Simulation summary

Task: estimate the PBE result for monoclinic Sn4Cu3Au in C2/m.
Answer: conventional cell volume (Z = 2) 327.4 Å³

Q: What does r2SCAN give for rhombohedral InTl3O6 in R-3?
A: The volume of the conventional unit cell (hexagonal axes, Z = 6) is 867.0 Å³.

Task: estimate the r²SCAN0 result for triclinic Ga4Ba3O9 in P-1.
Answer: unit-cell volume (Z = 2) 529.0 Å³

Task: estimate the MACE-MPA-0 (machine-learned potential) result for MgAgInGa in Cm.
Answer: cell volume 174.5 Å³, number of formula units Z 2 and volume per atom 21.81 Å³

Q: What does HSE06 give for hexagonal ZnMg5O6 in P-6m2?
A: The unit cell volume is 132.7 Å³ and the number of formula units Z is 1.

Task: estimate the PBEsol result for CoNi2Ge4 in C2/m.
Answer: volume of the unit cell 193.3 Å³ and number of formula units Z 2

Q: What does PBEsol give for BaAg2SiO3Se in Cmm2?
A: The unit-cell volume (32 atoms) is 559.2 Å³.

Task: estimate the EAM (force field) result for rhombohedral Mg5Ti2 in R-3m.
Answer: conventional cell volume (hexagonal axes) 444.1 Å³ and number of formula units Z 3

Task: estimate the r2SCAN result for tetragonal Hf3Ba3RbO8ClF2 in P4/nmm.
Answer: unit cell volume (Z = 2) 577.4 Å³

Q: What does PET-MAD-S 1.6 (machine-learned potential) give for orthorhombic In6P3As2Sb in Pmm2?
A: The unit cell volume is 336.2 Å³ and the number of atoms in the cell is 12.

Q: What does PBE give for orthorhombic BePO2F3 in I2_12_12_1?
A: The conventional cell volume (Z = 4) is 489.2 Å³ and the volume per atom is 17.47 Å³.

Q: What does PET-OMat-S (machine-learned potential) give for tetragonal AlNi2Ge in P4/mmm?
A: The volume of the unit cell is 49.20 Å³ and the number of formula units Z is 1.